DFT (PBEsol) predicts that cubic BaF2 [Fm-3m] has a unit cell volume (12 atoms) of 234.4 Å³. PBEsol+SOC gives Au2PdZn2 [#166] a unit cell volume (hexagonal axes) of 225.6 Å³ and a number of atoms in the cell of 15. PBE+D3 predicts that cubic AsB [#216] has a unit cell volume of 109.9 Å³, a number of formula units Z of 4 and a volume per atom of 13.73 Å³. r2SCAN meta-GGA gives GeSr2 [#225] a unit cell volume of 447.4 Å³ and a number of atoms in the cell of 12. r2SCAN meta-GGA gives L12 Ni3Mn [Pm-3m] a unit cell volume (Z = 1) of 44.69 Å³. SevenNet-l3i5 (machine-learned potential) predicts that LaO8Ta2Y [#3] has a unit cell volume of 160.8 Å³, a number of atoms in the cell of 12 and a volume per atom of 13.40 Å³. DFT-LDA gives jamesonite (FePb4S14Sb6) a unit cell volume of 1093 Å³ and a number of formula units Z of 2. revPBE+D3 gives Ge3Nb5 [#140] a unit cell volume of 511.0 Å³, a number of formula units Z of 4 and a volume per atom of 15.97 Å³.